Computed values

| Formula | Space group | Method | Elastic tensor component C11 [GPa] | Elastic tensor component C12 [GPa] | Elastic tensor component C13 [GPa] | Elastic tensor component C22 [GPa] | Elastic tensor component C23 [GPa] | Elastic tensor component C33 [GPa] |
|---|---|---|---|---|---|---|---|---|
| HfRhPdAu | Pmmm | r2SCAN | 299 | 167 | 159 | 301 | 153 | 293 |